First-principles data

HgCdTe2 (Pmn21) / r²SCAN+rVV10 / volume of the conventional unit cell 277.5 Å³ / number of formula units Z 2 / volume per atom 34.69 Å³
Cs2NaPCl6 (Fm-3m) / r²SCAN+rVV10 / unit cell volume 1096 Å³ / number of formula units Z 4
ordered CdS0.25Se0.25Te0.5 (Cm, no. 8) / Stillinger-Weber (force field) / volume of the conventional unit cell 478.9 Å³ / number of atoms in the cell 16
ZnAl2GeP4 (P2221, no. 17) / r²SCAN+rVV10 / unit cell volume (Z = 2) 321.3 Å³ / volume per atom 20.08 Å³
Cs2Li2As (R-3m) / rev-vdW-DF2 / unit cell volume (hexagonal axes, 15 atoms) 582.4 Å³ / volume per atom 38.83 Å³
Ba3GaO5 (I4/mcm, no. 140) / DFT (r2SCAN) / conventional cell volume (Z = 4) 618.7 Å³ / volume per atom 17.19 Å³
ScNiRhGa4 (P4/mmm, no. 123) / DFT (r2SCAN) / unit-cell volume (Z = 1) 105.9 Å³
Ti6PtTe2 (P-62m, no. 189) / SCAN / unit cell volume 160.5 Å³ / number of atoms in the cell 9
Co2(CN2)3 (R-3c, no. 167) / DFT (r2SCAN) / unit cell volume (hexagonal axes, 66 atoms) 638.9 Å³
α-alane (AlH3) / DFT (r2SCAN) / volume of the conventional unit cell (hexagonal axes, 24 atoms) 200.2 Å³ / volume per atom 8.340 Å³
AgCu6 (Immm, no. 71) / EAM (force field) / conventional cell volume 180.9 Å³ / number of atoms in the cell 14
Co3RhAg2Cu2 (P1, no. 1) / MACE-MPA-0 (machine-learned potential) / volume of the unit cell 108.1 Å³ / number of formula units Z 1
KNbS3 (R-3, no. 148) / DFT (r2SCAN) / volume of the unit cell (hexagonal axes, Z = 6) 772.0 Å³
Sc5AgS8 (F-43m, no. 216) / hybrid DFT (HSE06) / unit cell volume 1238 Å³ / number of formula units Z 4
CsH2PO4 (Fdd2, no. 43) / hybrid DFT (HSE06) / unit cell volume 965.6 Å³ / number of atoms in the cell 64
Al5As3S3 (Pmm2) / hybrid DFT (HSE06) / unit cell volume 252.9 Å³ / number of formula units Z 1
ordered In0.5Ga0.5P (R-3m, no. 166) / DFT (PBE) / unit cell volume (hexagonal axes, 12 atoms) 234.9 Å³
Ag2In2STe3 (C2, no. 5) / DFT (r2SCAN) / unit cell volume 502.9 Å³ / number of formula units Z 2 / volume per atom 31.43 Å³
CuPt2Se6 (P-31m) / r²SCAN+D4 / volume of the conventional unit cell (9 atoms) 178.7 Å³
CoNiCu2 (I-4m2, no. 119) / SevenNet-0 (machine-learned potential) / unit cell volume (8 atoms) 91.08 Å³
NbNiAl2 (I-4m2, no. 119) / MACE-MPA-0 (machine-learned potential) / cell volume (8 atoms) 119.3 Å³
Au2AgSn (P-6m2) / DFT (LDA) / cell volume 82.25 Å³ / number of formula units Z 1
Cd5MgSTe5 (Pmm2, no. 25) / PET-OMat-S (machine-learned potential) / cell volume 410.0 Å³ / number of atoms in the cell 12 / volume per atom 34.16 Å³
ZnSb2 (Pa-3, no. 205) / optB88-vdW / unit cell volume (12 atoms) 308.5 Å³
LaLuTa2O8 (C2, no. 5) / DFT (PBEsol) / volume of the conventional unit cell 302.6 Å³ / number of atoms in the cell 24
PbCNi3 (Pm-3m) / DFT (PBE) / conventional cell volume 61.78 Å³ / number of formula units Z 1
Sc2PSe (R-3m, no. 166) / DFT (PBEsol) / volume of the conventional unit cell (hexagonal axes, Z = 3) 226.8 Å³
CoPd (P-6m2, no. 187) / AM05 / cell volume V 25.40 Å³ / number of formula units Z 1 / volume per atom 12.70 Å³
RuCoIr6 (P4/mmm, no. 123) / DFT (PBEsol) / unit-cell volume 108.2 Å³ / number of formula units Z 1 / volume per atom 13.53 Å³
Sn4SiGe3 (P3m1, no. 156) / MACE-MPA-0 (machine-learned potential) / unit cell volume 227.2 Å³ / number of formula units Z 1
Nb4CO2N (P4/mmm, no. 123) / DFT (PBEsol) / conventional cell volume 179.2 Å³ / number of formula units Z 2
RaLa2U2O10 (R-3m, no. 166) / DFT (r2SCAN) / volume of the unit cell (hexagonal axes) 670.1 Å³ / number of atoms in the cell 45